Calculated properties

At the rVV10 level, silicon monosulfide (Cmc2<sub>1</sub>) shows a unit cell volume of 179.4 Å³, a number of atoms in the cell of 8 and a volume per atom of 22.42 Å³.

At the r²SCAN+D4 level, rock-salt gallium nitride (Fm-3m) shows a unit cell volume of 74.20 Å³ and a number of formula units Z of 4.

At the DFT (PBEsol) level, ZnInF5 (C2/c) shows a unit cell volume (Z = 4) of 379.7 Å³.

According to vdW-DF-cx, BaAu<sub>2</sub>B<sub>2</sub> (I4/mmm) has a unit cell volume (Z = 2) of 190.7 Å³ and a volume per atom of 19.07 Å³.

At the r2SCAN meta-GGA level, SrZrGe2O7 (C2) shows a unit cell volume of 306.7 Å³ and a number of formula units Z of 2.

According to DFT (PBEsol), BaMg<sub>2</sub>AgSi (Fmm2) has a unit cell volume (20 atoms) of 489.5 Å³.

According to r²SCAN+rVV10, TiTaS<sub>4</sub> (Cm) has a unit cell volume of 235.4 Å³ and a number of formula units Z of 2.

According to r2SCAN meta-GGA, Pd<sub>5</sub>B (P2<sub>1</sub>/c) has a unit cell volume of 331.9 Å³ and a number of formula units Z of 4.

According to DFT (PBEsol), Ag<sub>2</sub>Al<sub>6</sub>AsP<sub>3</sub>Te<sub>4</sub> (Fmm2) has a unit cell volume (64 atoms) of 1608 Å³ and a volume per atom of 25.13 Å³.

At the PBE+U level, CdMn<sub>3</sub>O<sub>7</sub> (R-3) shows a unit cell volume (hexagonal axes, 66 atoms) of 826.3 Å³.

According to DFT (PBE), Fe<sub>4</sub>Co<sub>3</sub>Pd (P4/mmm) has a unit cell volume of 97.13 Å³, a number of atoms in the cell of 8 and a volume per atom of 12.14 Å³.

At the r²SCAN+U level, Ca<sub>3</sub>Co<sub>3</sub>Fe<sub>2</sub>O<sub>12</sub> (Ia-3d) shows a unit cell volume (160 atoms) of 1874 Å³.

According to HSE06 hybrid DFT, PdAuAgSn<sub>2</sub> (P3m1) has a unit cell volume (5 atoms) of 103.4 Å³.

According to r²SCAN+U+rVV10, KGdCuO<sub>3</sub> (C2/m) has a unit cell volume of 340.1 Å³ and a number of atoms in the cell of 24.

At the PET-MAD-S 1.6 (machine-learned potential) level, YScN<sub>2</sub> (P4/mmm) shows a unit cell volume of 52.59 Å³ and a number of formula units Z of 1.

At the r²SCAN+rVV10 level, CsPb<sub>2</sub>ScBr<sub>8</sub> (P-1) shows a unit cell volume of 409.9 Å³ and a number of formula units Z of 1.